Simulation summary

C5H11CoNO7S (P21) / r2SCAN+rVV10 and HSE06 / highest longitudinal piezoelectric constant e 0.05 C/m2 / piezoelectric coefficient d33 maximized over crystal orientation 1.7 pC/N / maximum shear piezoelectric charge constant 4.2 pC/N / absolute value of the hydrostatic piezoelectric charge coefficient 0.4 pC/N / highest longitudinal piezoelectric coefficient g 42.8 mV m/N / maximum thickness-mode electromechanical coupling coefficient k_t² 0.1 %
Ba4CuRhZn2 (P-6m2) / r2SCAN+rVV10 / mean atoms-in-molecules (AIM) charge on Ba 0.77 e / mean atoms-in-molecules (AIM) charge on Rh -1.33 e / mean atoms-in-molecules (AIM) charge on Cu -0.83 e / mean atoms-in-molecules (AIM) charge on Zn -0.46 e
CuSeO3 (P-1), (010) surface, ending in O over O and Cu, from the bulk band edges / r2SCAN meta-GGA / surface electron affinity 5.31 eV
Au2BiZn (P2_1/m) / r2SCAN meta-GGA / mean atomic volume 20.4 Å3/atom
CaYbZn4 (Imm2) / r2SCAN meta-GGA / unscreened intraband plasma energy 3.92 eV / minimum Drude plasma frequency over polarization directions 3.63 eV / energy of the lowest plasmon mode 12.22 eV / −ε1/ε2 at 633 nm 0.55 / total solar absorptance of an opaque surface 31 % / T_vis of a 10 nm film 26 %
F6NaRb2V (R-3m) / r2SCAN+U / onset of opposite-spin states below the top of the valence band 3.43 eV / energy of the other spin channel's band edge above the conduction band minimum 1.24 eV
Cd2ZnO3 (Cc), at 10 GPa / PET-MAD-S 1.6+D3(BJ) (machine-learned potential) / lowest q = 0 optical phonon frequency ν_opt (minus sign if imaginary) 77.89 cm⁻¹
Zr3TiIn2 (Cmmm) / r2SCAN meta-GGA / ⟨V_Bader⟩(Zr) 19.9 Å3 / ⟨V_Bader⟩(Ti) 16.6 Å3 / ⟨V_Bader⟩(In) 26.5 Å3
C4H11BBrF4N (P2_1/m) / r2SCAN+rVV10 / splitting of the top two valence bands 0.39 eV
CuSc2Zn3 (Pmm2) / r2SCAN meta-GGA / mean atomic volume 16.6 Å3/atom
BaCoDy2O5 (Pnma) / r2SCAN+U / hole eff. mass (a direction) 26 mₑ / m*h,b 40 mₑ
DyGaPd2 (Pnma) / r2SCAN meta-GGA / Ga 4p electron count per atom (filled states) 2.3 / band center ε_4p − EF of occupied Ga states -2.94 eV
Nb2TaW (P2/m) / r2SCAN meta-GGA / shear elastic modulus 50.3 GPa / Young's modulus E 140 GPa / Poisson's coefficient ν 0.39 / mass per unit volume 13.2 g/cm^3 / B 213 GPa / elastic anisotropy index Aᵁ 0.48
BaAuInAl2 (I4mm) / r2SCAN meta-GGA / absorptive part of the interband relative permittivity at 3 eV 12 / absorptive part of the interband relative permittivity at 5 eV 5.3
BiCLa4Sb (Cmcm) / r2SCAN+rVV10 / main component Vzz of the EFG tensor at Sb -6.06 ×10²¹ V/m² / η of the EFG at Sb 0.67 / Sb NQCC (absolute value) 79.5 MHz / highest ν_NQR(Sb) 22.2 MHz
CaB2C2 (I4/mcm), temperature: 300, grain: 50 / Boltzmann equation in PET-MAD, on a structure that the potential relaxed and DFT didn't / mean LTC in 50 nm grains at room temperature from Boltzmann transport calculations using a machine-learned force field 18.31 W/(m·K)
N8Si5Sn (F-43m) / HSE06 hybrid DFT / formation enthalpy -0.75 eV per atom
IrSe5W (P2_1) / r2SCAN+rVV10 / formation enthalpy -0.36 eV per atom
SrMg2SnGe (I4mm) / r2SCAN meta-GGA / elastic stiffness constant C11 95.7 GPa / elastic stiffness constant C12 12.7 GPa / elastic stiffness constant C13 27.4 GPa / elastic stiffness constant C33 90.6 GPa / elastic stiffness constant C44 25.8 GPa / elastic stiffness constant C66 22.9 GPa
rhombohedral AlBiO3 (R3c), valence-band holes / HSE06 with spin–orbit coupling / absolute Seebeck coefficient S(T = 300 K) at doping level N = 1e+18 cm⁻³ 709 uV/K / absolute Seebeck coefficient S(T = 300 K) at doping level N = 1e+19 cm⁻³ 511 uV/K / absolute Seebeck coefficient S(T = 300 K) at doping level N = 1e+20 cm⁻³ 316 uV/K / absolute Seebeck coefficient S(T = 300 K) at doping level N = 1e+21 cm⁻³ 143 uV/K
Cl2H6MgN2 (C2/m), O(Cl) defect / r2SCAN+rVV10 with HSE06 band edges (remark: The perfect crystal gains by a distortion that a defect or a carrier set off in another calculation, so it is probably unstable at 0 K, and these numbers are for the undistorted form) / zero-phonon line for electron capture in charge state 0 3.68 eV / relaxation energy E_rel (electron capture, initial charge 0) 1.65 eV / average vibrational quantum for electron capture by a centre of charge 0 57 meV / classical activation energy for non-radiative electron capture by a centre of charge 0 0.63 eV / PL peak position for radiative electron capture by the 0 charge state 2.03 eV / emission FWHM at room temperature for electron capture in charge state 0 0.81 eV
In3Sc3Se8Ti (R-3m) / r2SCAN+rVV10 / mean atoms-in-molecules (AIM) charge on Sc 1.77 e / mean atoms-in-molecules (AIM) charge on In 0.71 e / mean atoms-in-molecules (AIM) charge on Ti 1.73 e / mean atoms-in-molecules (AIM) charge on Se -1.15 e
Ti2Ir (Fd-3m) / DFT (PBEsol) / average DOS within approximately ±0.4 eV of the Fermi level 1.254 states/eV per atom
F2InMoO (P4/mmm) / r2SCAN+U / CBM effective mass 0.38 mₑ
TaNiP (P-6m2), on the lattice of HfNiP / DFT-LDA / theoretical E_gap 0.00 eV
C16H16ClNO4 (Cc) / r2SCAN+rVV10 / E above hull 265 meV per atom / cohesive energy per atom 4.91 eV per atom / mass per unit volume 1.42 g/cm^3
CoGa2Sm (Cmmm) / r2SCAN meta-GGA / main component Vzz of the EFG tensor at Co -5.54 ×10²¹ V/m² / η of the EFG at Co 0.32 / Co NQCC (absolute value) 56.3 MHz / highest ν_NQR(Co) 11.9 MHz
PbCuF4 (C2/m) / DFT (PBEsol) / Debye temperature (elastic) 240.6 K
BePoTe3Zn3 (R3m), H(i) defect / r2SCAN+rVV10, against HSE06's band edges / donor ionization energy ΔED from the conduction band edge 1.66 eV / acceptor level above the VBM 0.15 eV / deepest defect level measured from the nearest band edge 0.15 eV / defect formation energy of interstitial hydrogen in the +1 charge state for EF at the top of the valence band 1.57 eV
HfNiAl (P-62m) / r2SCAN meta-GGA / main component Vzz of the EFG tensor at Hf 10.4 ×10²¹ V/m² / η of the EFG at Hf 0.46 / Hf NQCC (absolute value) 847 MHz / highest ν_NQR(Hf) 178 MHz / main component Vzz of the EFG tensor at Al 0.89 ×10²¹ V/m² / η of the EFG at Al 0.27
SrRhCl6 (R-3m) / SevenNet-0 (machine-learned potential) / bulk elastic modulus 14 GPa
LaO2 (P-1), evaluated at temperature T = 300 K / r2SCAN meta-GGA / 100 × F_cubic/F_harmonic at classical thermal displacements 18